With r2SCAN meta-GGA, we obtain for Ba2Ir2In in C2/c a V/N of 27.2 Å³ per atom.

Calculations on CsLiNpSe3 in Cmcm with r²SCAN+rVV10 yield an absolute value of the spin moment μS at the Np site (SOC included) of 2.90 μB and a total spin magnetization with SOC of 2.88 μB per formula unit.

Calculations on Ca(NH2SO3)2·4H2O in C2/c with r²SCAN+rVV10 yield a bulk modulus of 33 GPa.

With r2SCAN meta-GGA, we obtain for Zr5NiSb9 in P4/n a bulk modulus of 97 GPa.